At the r2SCAN+rVV10 level, RbMnP [P4/nmm] (at 600 K) shows a lattice heat conductivity of 2.7 W/m-K, a phonon thermal conductivity of the isotopically pure crystal of 2.7 W/m-K, a lattice contribution to the thermal conductivity with 100 nm grains of 2.0 W/m-K, a thermal diffusivity α (lattice only) of 1.6 mm²/s, a ρc_v of 1.70 MJ/(m³ K) and a heat-capacity-weighted anharmonic linewidth (% of frequency) of 2.3. According to r2SCAN+SOC, Cd4HgZnS6 (cadmium mercury zinc sulfide) [P3m1] has an electron band mass of 0.14 mₑ. At the hybrid DFT (HSE06) level, In3AlPAs3 [R3m] (+3% axial strain along [1-100] at fixed cross-section) shows a computed minimum direct band gap of 0.805 eV, a strain-induced change in total energy of 8.303 meV atom⁻¹ and a tension-positive uniaxial stress of 3.301 GPa. According to r2SCAN+rVV10, hexagonal NbN(10-11)/hexagonal PbI2(0001) [4H polytype] (remark: this method failed a lab check: work of separation) has a work of separation per unit area of 1.39 J m-2. At the DFT (r2SCAN) level, MnCo5Ga4 intermetallic [P4/mmm] shows a root-mean-square displacement of Mn along one axis at 0 K of 0.038 angstrom, a root-mean-square displacement of Co along one axis at 0 K of 0.040 angstrom and a root-mean-square displacement of Ga along one axis at 0 K of 0.038 angstrom. At the DFT (r2SCAN) level, 1:2 ordered perovskite Ba3MgNb2O9 shows a magnetization M of 0.00 Bohr magnetons per atom. According to DFT (r2SCAN), Ti2WB6 (titanium tungsten boride) [P6/mmm] has an elastic constant C11 of 671 GPa, an elastic constant C12 of 108 GPa, an elastic constant C13 of 152 GPa, an elastic constant C33 of 482 GPa and an elastic constant C44 of 248 GPa. At the DFT (r2SCAN) level, YAlTeO6 [P-31c] shows a vibrational Helmholtz energy A_vib at 50 K of 78 meV atom⁻¹, a vibrational Helmholtz energy A_vib at 100 K of 77 meV atom⁻¹, a vibrational Helmholtz energy A_vib at 200 K of 70 meV atom⁻¹, a vibrational Helmholtz energy A_vib at 298 K of 58 meV atom⁻¹, a vibrational Helmholtz energy A_vib at 600 K of -15 meV atom⁻¹ and a vibrational Helmholtz energy A_vib at 1000 K of -166 meV atom⁻¹. According to DFT (r2SCAN), Sr2CaZn intermetallic [P4mm] has a ρ of 3.00 g/cm3. According to DFT (r2SCAN), V6CS2 [C2/m] has a Drude plasma energy ħΩ_p of 3.21 eV, a √⟨v_F²⟩ of 2.71 ×10⁵ m/s, an interconnect figure of merit ρλ of 13.9 ×10⁻¹⁶ Ω m², a ħω_p,min of 2.75 eV, a Drude plasma energy (maximum over directions) of 3.66 eV and a product of bulk resistivity and mean free path (ρ0λ) along the optimal axis of 10.3 ×10⁻¹⁶ Ω m². At the r2SCAN+SOC level, VMoPt2 [Cmmm] shows a mL(V) with spins along the a direction of 0.015 μ_B, a mL(Mo) with spins along the a direction of -0.005 μ_B and a local orbital moment on V for spin quantisation along the c axis of -0.002 μ_B. According to DFT (r2SCAN), Y2CH2 [P-3m1] has a worst-axis ρ0λ of 161 ×10⁻¹⁶ Ω m². According to DFT (LDA), CdHgZn2Se4 [I-4] has a V/N of 24.6 A^3/atom. At the DFT (r2SCAN) level, Na2PtH4 (sodium platinum hydride) [I4/mmm] (at T = 300 K) shows a phonon frequency below which 50% of the heat is carried for a grain size of 100 nm of 53 cm⁻¹ and a phonon frequency below which 90% of the heat is carried for a grain size of 100 nm of 152 cm⁻¹. At the DFT (r2SCAN) level, Sr2PdAg intermetallic [P2_1/m] shows an E_f of -0.46 eV atom⁻¹. At the HISS level, a (10-11)-oriented surface of Nb6Ni7 intermetallic [R-3m] (8.2 Å thick layer) shows a DOS within ~0.2 eV of EF of 0.737 states/eV per atom. At the r2SCAN+rVV10 level, a (0001)-oriented surface of BaCuBi intermetallic [P6_3/mmc] (top layer half a layer of Ba, then CuBi) shows a γ_surf of 0.91 J m-2. At the LDA+U level, ScZnRhO4 [Imma] shows a directional harmonic mean hole mass ⟨1/mh*⟩⁻¹ of 1.746 mₑ. According to r2SCAN with HSE06 band edges, calcium-site lanthanum in tilasite (CaMg(AsO4)F) (in the growth limit that most favours this defect) has a formation energy with the Fermi level at midgap of -0.34 eV. At the r2SCAN shifted to the HSE06 gap+SOC level, ordered Cd0.2Zn0.8Te [P3m1] shows a computed E_onset − Eg of 0.27 eV, a photon energy hν at the 10 per micron onset of direct absorption of 3.16 eV, a direct absorption coefficient at 589 nm of 1.7 per μm and an ideal solar conversion efficiency of a 0.5 micron thick PV cell without phonon-assisted absorption of 21.8 %. According to WC, the (001) surface of NiTi [P21/m] (18.6 Å film) (remark: doubtful: it includes the strain energy of another functional's geometry) has a γ_surf of 1.92 J m-2. At the DFT (r2SCAN) level, CrFe5Al2 intermetallic [I4/mmm] (remark: doubtful: it relaxed to a cell whose proportions differ from the given one's by over 8%) shows a bulk elastic modulus of 153 GPa. According to DFT (r2SCAN), BaMg6Tl2 intermetallic [P4/mmm] has a λ_dip (reflectance) of 500 nm and a reflectance at the dip minimum of 66 %. At the r2SCAN+rVV10 level, LaIrIn2Te (lanthanum iridium indium telluride) [P4/mmm] shows an absorptive part of the interband relative permittivity at 0.5 eV of 3.0, an absorptive part of the interband relative permittivity at 0.75 eV of 2.5, an absorptive part of the interband relative permittivity at 1 eV of 2.2, an absorptive part of the interband relative permittivity at 1.25 eV of 3.4, an absorptive part of the interband relative permittivity at 1.5 eV of 5.7 and an absorptive part of the interband relative permittivity at 2 eV of 9.9. At the HSE06+SOC level, electrons in Cd2OS [I-42d] shows a (PF/τ)_max (300 K) of 1.6 ×10¹⁰ W/(m K² s), a (PF/τ)_max (600 K) of 4.3 ×10¹⁰ W/(m K² s) and a (PF/τ)_max (900 K) of 7.8 ×10¹⁰ W/(m K² s). At the Boltzmann equation in r2SCAN level, BaHo2PdO5 [P4/mbm] (temperature: 300) shows an average lattice thermal conductivity at room temperature (r2SCAN) of 3.16 W/m-K, a lowest directional κL at room temperature (r2SCAN, phonon BTE) of 2.83 W/m-K, a ratio of maximum to minimum directional lattice thermal conductivity at room temperature from the Boltzmann transport equation with the r2SCAN functional of 1.35, a r2SCAN average phonon linewidth-to-frequency ratio at room temperature of 3.2 % and a r2SCAN BTE coherent share of κ_lat at room temperature of 15.00 %. According to DFT (r2SCAN), AgPtPS2 [Cmc2_1] (remark: signs depend on the cell's orientation) has an electronic term of the EO tensor element r42 of -3.24 pm/V, an electronic term of the EO tensor element r23 of -3.57 pm/V, an electronic term of the EO tensor element r33 of 1.08 pm/V, an electronic term of the EO tensor element r51 of 0.13 pm/V and an electronic term of the EO tensor element r13 of 0.12 pm/V. According to DFT (r2SCAN), Sc5Ir4Au intermetallic [P4/mmm] has a bare intraband plasma frequency ħω_p of 4.46 eV, a minimum unscreened plasma energy over polarizations of 4.30 eV, a lowest volume plasmon energy Ep of 12.40 eV, a localized surface plasmon resonance quality factor −ε1/ε2 at 633 nm of 0.77, a percentage of solar radiation absorbed by an opaque slab of 38 % and a visible light transmittance of a 10 nm film of 43 %. According to DFT (r2SCAN), RbRhAs2O7 [P-1] has an electron effective mass for density of states calculations of 3.6 mₑ, an electron effective density of states (Nc) at room temperature of 1.7e+20 cm⁻³, a gap to the next-higher conduction band of 0.16 eV, a hole eff. mass of 5.2 mₑ, a density-of-states mass md* for holes of 5.8 mₑ and an effective DOS Nv (T = 300 K) of 3.5e+20 cm⁻³. According to PET-OMAD-S (machine-learned potential), In2Ga2AlP5 [I-4m2] has a lowest ω_opt(Γ) (< 0 if imaginary) of 53.82 cm⁻¹. At the hybrid DFT (HSE06) level, BaMn2Sn2 intermetallic [I4/mmm] shows a lowest ω_opt(Γ) (< 0 if imaginary) of 36.63 cm⁻¹. According to r2SCAN+rVV10, In3Se4 (indium selenide) [R-3m] has a bulk elastic modulus of 41 GPa.